Simulation summary

At the Boltzmann equation in the hybrid HSE06 level, the radium yttrium nickel oxide RaY₂NiO₅ [Immm] (remark: without scattering by spins) shows a ratio of the largest to the smallest principal lattice thermal conductivity at room temperature calculated with the HSE06 hybrid functional of 1.51, a HSE06 lattice thermal conductivity along the least conductive direction at room temperature of 2.69 W/mK and an average lattice thermal conductivity at room temperature from the Boltzmann transport equation (HSE06) of 3.39 W/mK.